First-principles data

Calculations on Ge3O4 [#55] with PBEsol yield a cell volume of 180.1 Å³, a number of formula units Z of 2 and a volume per atom of 12.86 Å³. Calculations on Mn4Fe8CoNi3 [#107] with PBEsol yield a volume of the conventional unit cell of 352.6 Å³ and a number of formula units Z of 2. Calculations on LaY5Mo2O12 [#1] with HISS yield a volume of the unit cell of 287.1 Å³, a number of formula units Z of 1 and a volume per atom of 14.36 Å³. Calculations on ZnVF6 [#149] with r2SCAN yield a unit cell volume of 92.46 Å³ and a number of formula units Z of 1. Calculations on C24H16HgMn2N4S6Sb2 [P-1] with r²SCAN+rVV10 yield a unit-cell volume (55 atoms) of 689.1 Å³ and a volume per atom of 12.53 Å³. With PET-MAD-S 1.6 (machine-learned potential), we obtain for gamma-Cu3Sn a volume of the unit cell of 225.8 Å³ and a number of atoms in the cell of 16. With PET-OMat-S (machine-learned potential), we obtain for chalcopyrite zinc silicon arsenide a unit cell volume (16 atoms) of 355.9 Å³. With N12, we obtain for MgSn3N4 [#139] a unit cell volume (Z = 2) of 200.0 Å³. With r2SCAN, we obtain for DyReB2 [Pnma] a unit cell volume (Z = 4) of 201.0 Å³. With PBEsol, we obtain for lithium vanadium disulfide [#164] a unit cell volume of 57.30 Å³ and a number of formula units Z of 1. Calculations on InGe [I-4m2] with PET-OMat-S (machine-learned potential) yield a unit cell volume (4 atoms) of 93.82 Å³ and a volume per atom of 23.45 Å³. With PBE, we obtain for NbMo7 [Im-3m] a unit cell volume of 255.8 Å³ and a number of atoms in the cell of 16. With vdW-DF3-opt2, we obtain for K3SmGa3B12S12I [P6322] a unit cell volume (64 atoms) of 1324 Å³ and a volume per atom of 20.68 Å³. Calculations on MgCuInS3 [#8] with HISS yield a cell volume of 260.7 Å³ and a number of formula units Z of 2. With PBE+U, we obtain for Ag2CdV2O7 [#113] a conventional cell volume of 408.2 Å³ and a number of atoms in the cell of 24. Calculations on Zn2P2S6 [C2/m] with RPBE yield a unit cell volume of 531.4 Å³, a number of atoms in the cell of 20 and a volume per atom of 26.57 Å³. With PBEsol, we obtain for TiRh4 [#87] a cell volume V (10 atoms) of 137.5 Å³ and a volume per atom of 13.75 Å³. With r²SCAN+D3(BJ), we obtain for In3Al3S2Te4 [Cm] a unit cell volume of 747.3 Å³ and a number of formula units Z of 2. With r2SCAN, we obtain for Fe6AlB6 [#65] a unit-cell volume (26 atoms) of 219.7 Å³ and a volume per atom of 8.450 Å³. With PBEsol, we obtain for ordered Zr0.5Ti0.5C [#59] a volume of the conventional unit cell (8 atoms) of 89.72 Å³. With revPBE, we obtain for Al3BN4 [#215] a volume of the unit cell (8 atoms) of 75.38 Å³. With HSE06, we obtain for SrGaSnH [#156] a volume of the unit cell of 88.48 Å³ and a number of formula units Z of 1. Calculations on HfOS [P213] with r²SCAN+rVV10 yield a unit cell volume of 181.7 Å³ and a number of formula units Z of 4. With r2SCAN, we obtain for CaY3Rh4 [#123] a unit cell volume of 158.3 Å³, a number of formula units Z of 1 and a volume per atom of 19.79 Å³.